AgICl2 [C2/m] was studied in r2SCAN+rVV10, where its E_hull equals 31 meV/atom, its cohesive energy E_c equals 2.25 eV per atom, its theoretical density equals 4.68 g/cm^3 and its SOC-corrected formation energy equals -0.447 eV per atom.